With rev-vdW-DF2, we obtain for AuPTe₂ [Pm, #6] an E_f of 0.17 eV per atom.